| Crystal | Space group | Case | Functional | Result |
|---|---|---|---|---|
| CaCoCu2O4 | P4/mmm | - | mTASK | DOS near E_F (about ±0.2 eV) 0.373 states/eV per atom; spin polarization near the Fermi level -19.91 %; maximum spin magnetic moment on a single atom 2.659 μB |
| niobium(III) nitride | Pm-3m | in the NbO lattice | HSE06 | DOS near E_F (about ±0.2 eV) 0.685 states/eV per atom |
| HfRu3Si4 | Pm | - | SOGGA | DOS near E_F (about ±0.2 eV) 0.283 states/eV per atom |
| Nb3Ni2 | I4/mmm | - | optB88-vdW | DOS near E_F (about ±0.2 eV) 0.985 states/eV per atom |
| HfAu4Ag | C2/m | - | vdW-DF2 | DOS near E_F (about ±0.2 eV) 0.576 states/eV per atom |
| TiRuCoAl | F-43m | (110) face, d_slab = 8.3 Å | LDA | DOS near E_F (about ±0.2 eV) 0.571 states/eV per atom |
| Sc2TiB6 | P6/mmm | - | HSE06 | DOS near E_F (about ±0.2 eV) 0.215 states/eV per atom |
| TiCu2Al | P4/mmm | - | PBEsol | DOS near E_F (about ±0.2 eV) 0.834 states/eV per atom; average Fermi velocity 3.227 10⁵ m/s |
| half-Heusler HoNiBi | - | - | PBEsol | DOS near E_F (about ±0.2 eV) 2.679 states/eV per atom; average Fermi velocity 0.668 10⁵ m/s; spin polarization near the Fermi level -88.50 %; maximum spin magnetic moment on a single atom 3.659 μB |
| Ta2MoW3 | Cmmm | - | HSE06 | DOS near E_F (about ±0.2 eV) 0.432 states/eV per atom |
| BaNi2Si | R3m | - | r²SCAN | DOS near E_F (about ±0.2 eV) 0.791 states/eV per atom |
| BaCu2P4 | I4/mmm | - | r²SCAN | DOS near E_F (about ±0.2 eV) 0.324 states/eV per atom |